Task: estimate the r²SCAN result for WRuCu (I4mm, No. 107) (+2% biaxial strain parallel to (110)).
Answer: lattice strain Δd/d$_{0}$ of the (110) planes -1.198 %

Task: estimate the r²SCAN result for LuSc3S4F4 (I4mm) (+2.25% biaxial strain in the (110) plane).
Answer: lattice strain Δd/d$_{0}$ of the (110) planes -1.989 %